Computed values

r2SCAN+rVV10 predicts that ZrNi4Zn (F-43m) has a total magnetic moment of 0.00 μB per formula unit.

r²SCAN gives rhombohedral Rb2KAu7 (R3m, #160) a total spin moment per formula unit of 0.00 μB.

r2SCAN+U predicts that Na2CrCl4 (P21/c) has a net moment of 0.00 μB/formula unit.

GGA-PBE gives LuHfIr (P4/nmm) a magnetic moment of 0.00 μB/formula unit.

vdW-DF3-opt2 predicts that B2Se2S (Cmcm) has a magnetic moment of 0.00 μB per formula unit.

r2SCAN+rVV10 gives monoclinic KNa3Ga4Te8 (P2, #3) a magnetic moment per formula unit of 0.00 μB.

r²SCAN gives Fe4NiP (P-3m1) a magnetic moment of 10.96 μB/formula unit.

r²SCAN predicts that cubic Y3AlO (Pm-3m, #221) has a magnetic moment of 0.00 μB/formula unit.

r²SCAN predicts that trigonal TaNbC (P3m1, #156) has a magnetic moment per formula unit of 0.00 μB.

HSE gives orthorhombic LaHfO2N (I2_12_12_1, #24) a total spin moment per formula unit of 0.00 μB.

r²SCAN gives tetragonal Mn6Ga2C (P4/mmm, #123) a magnetic moment of 5.01 μB/formula unit.

r²SCAN gives orthorhombic MnCo (Cmmm, #65) a magnetic moment of 0.00 μB/formula unit.

HSEsol gives orthorhombic Cs2Ag2ZrS4 (C222, #21) a total magnetic moment of 0.00 μB/formula unit.

SCAN+rVV10 gives TiTe3 (P4/mmm) (remark: another spin order may be lower) a magnetic moment of 2.01 μB per formula unit.

r²SCAN gives GeTa2O6 (C2/c) a M_tot per f.u. of 0.00 μ_B.

optB88-vdW+SOC gives ScTa4Fe5 (P4/mmm) (remark: other calculations of this phase find no net moment) a total magnetic moment of 2.81 μB per formula unit.

r²SCAN predicts that tetragonal Mo2Co (I4/mcm, #140) has a M_tot per f.u. of 0.00 μ_B.

LDA gives orthorhombic MnIrRhSn (Pmmm, #47) (remark: not the ground state) a total spin moment of 4.10 μB per formula unit.

GGA-PBEsol gives Ta3OsRu2Fe3Zn3 (Imm2) (remark: another spin order may be lower) a total magnetic moment per formula unit of 2.15 μB.

r²SCAN gives orthorhombic Ba2CdTe3 (Pnma, #62) a total spin moment per formula unit of 0.00 μB.

r2SCAN+rVV10 gives hexagonal HfO(CO3) (P-6m2, #187) a net magnetisation of 0.00 μB per formula unit.

r²SCAN gives monoclinic Ti8C2N (C2/m, #12) a magnetic moment of 0.00 μB per formula unit.

GGA-PBEsol gives NpRh2Ge2 (I4/mmm) a total spin moment per formula unit of 4.17 μB.

r2SCAN+U predicts that monoclinic CsMnO(TeO3) (C2/m, #12) has a net magnetisation of 0.00 μB per formula unit.